Simulation summary

crystal & space group & method & calculated bandgap [eV] \\
\hline
orthorhombic As₂O₅ & Pnma, No. 62 & HSE06 hybrid DFT & 3.0 \\